Computed values

DFT-r2SCAN predicts that MgTa2O4 in Pnnm (no spin) has an E_f of -2.7 eV/atom.

r2SCAN+U predicts that Ti3O5 (trititanium pentoxide) in P1 has a pressure coefficient of the band gap dE_g/dP of -14.9 meV/GPa, a calculated volumetric deformation potential of the energy gap of 2.67 eV, a calculated derivative of the smallest direct gap with respect to ln V of 2.35 eV, a relative change in magnetic moment per unit volumetric strain, (dM/M)/(dV/V) of 0.32 and a B of 179 GPa.

PET-OMAD-S (machine-learned potential) gives NiAs-type PtSn in P63/mmc (-0.8% biaxial strain in the (11-20) plane) a minimum optical phonon frequency ω_min at the Γ point (imaginary modes negative) of 78.69 cm-1.

SevenNet-l3i5+D3(BJ) (machine-learned potential) predicts that RbLiMg3O4 in Cm (on the lattice of RbLiCd3O4) (remark: without LO-TO splitting) has a highest phonon wavenumber at q = 0 (without LO–TO splitting) of 511 cm-1.

DFT-r2SCAN predicts that InTa5S8 in C2/m has a mean energy of the filled sulfur 3p states measured from the Fermi level of -4.83 eV.

DFT-PBEsol predicts that CsRb3Sr2Ca2As4 in Fmm2 (at 1 GPa) (remark: doubtful) has a mean electronic dielectric constant ε_∞ of 6.144 and a mean long-wavelength refractive index of 2.479.

DFT-HSE06 gives the cubic ZnSe(100)/cubic GaP(100) heterojunction, lattice match 2 a valence band offset E_v(ZnSe) − E_v(GaP) of -0.11 eV.

r2SCAN+rVV10 with HSE06 band edges gives P4/nmm BaHI(001) on I-42d ZnGeP2(100) a valence band offset E_v(BaHI) − E_v(ZnGeP2) of -0.502 eV and a conduction band offset E_c(BaHI) − E_c(ZnGeP2) of 1.12 eV.

PET-OMat-S (machine-learned potential) predicts that CaRu4Sb12 skutterudite has an E_f of -0.3 eV/atom.

DFT-r2SCAN predicts that Sr2Zn3Al4Sn in P-4m2 has a real part of the dielectric function at 633 nm of 2.3 and a dielectric loss factor ε″ at 633 nm wavelength of 31.

DFT-r2SCAN predicts that TmNi2P2 in I4/mmm has a B_0 of 165 GPa.

DFT-r2SCAN predicts that La2Ag3In in Fmmm has a hyperbolic window width of 0.00 eV and an absorptive part ε_2 of the interband dielectric function averaged from 800 to 2500 nm of 37.

r2SCAN with HSE06 band edges gives a niobium-on-titanium substitution in Mg2Ti3O8 in P63mc (remark: further charges may be stable) a zero-phonon line for hole capture in charge state 0 of 3.50 eV, a Franck–Condon relaxation energy on hole trapping by the 0 charge state of 0.94 eV, an average phonon energy for hole capture in charge state 0 of 70 meV, a lower bound on the Huang–Rhys factor S for hole capture in charge state 0 of 13.4, a crossing-point barrier for nonradiative multiphonon hole capture by the center in charge state 0 of 1.73 eV and a free-to-bound emission peak (radiative hole capture, initial q = 0) of 2.56 eV.

DFT-PBEsol predicts that Na3TeO3F3 in R3 (at 3 GPa) (remark: without LO-TO splitting) has a highest phonon wavenumber at q = 0 (without LO–TO splitting) of 781 cm-1.

DFT-r2SCAN predicts that Ta3Mn3N in I41md has a bare plasma frequency ω_pl of 1.34 eV, a root-mean-square Fermi velocity of 1.57 ×10⁵ m/s, an interconnect figure of merit ρλ of 46.2 ×10⁻¹⁶ Ω m², a lowest plasma frequency ω_p of 0.92 eV, a ħω_p (max) of 1.51 eV and a product of resistivity and electron mean free path along the most favourable axis of 37.1 ×10⁻¹⁶ Ω m².

r2SCAN+rVV10 gives meyerhofferite (CaB3O3(OH)5·H2O) a single-crystal elastic constant C24 of -6.8 GPa, a single-crystal elastic constant C25 of -8.3 GPa, a single-crystal elastic constant C26 of 13.1 GPa, a single-crystal elastic constant C34 of 0.8 GPa, a single-crystal elastic constant C35 of -5.4 GPa and a single-crystal elastic constant C36 of 3.8 GPa.

DFT-PBEsol gives VFeSb in P63/mmc a calculated bandgap energy of 0.0 eV.

r2SCAN and r2SCAN+rVV10 predicts that Ca3Se2S in P-3m1 has a high-frequency relative permittivity of 4.96, an ε_0 − ε_∞ of 5.78, a refractive index of 2.23, a birefringence magnitude of 0.005, a normal-incidence reflectivity from ε_∞ of 0.145 and an electronic polarizability α_e of 20.2 Å³ per formula unit.

r2SCAN+rVV10 gives BaBi3 in Pm-3m a rigidity modulus of 18.0 GPa, an E of 47.7 GPa, a Poisson ratio of 0.32, a ρ of 9.52 g/cc, a B of 45.1 GPa and a Ranganathan–Ostoja-Starzewski anisotropy index of 0.57.

DFT-r2SCAN gives La2Fe14B in P42/mnm a g(E_F) of 0.45 per eV per atom.

DFT-r2SCAN gives PaVCo2H6 in R-3m a real part of the dielectric function at 633 nm of 8.8 and a dielectric loss factor ε″ at 633 nm wavelength of 16.

DFT-r2SCAN predicts that AlB2Sb3 in P63mc has a V/N of 22 Å³/atom.

DFT-r2SCAN predicts that Hf2IrGe in P21/m has a B_0 of 152 GPa.

SOGGA predicts that Mg2Cd2S3Se in R3m has a V/N of 24 Å³/atom.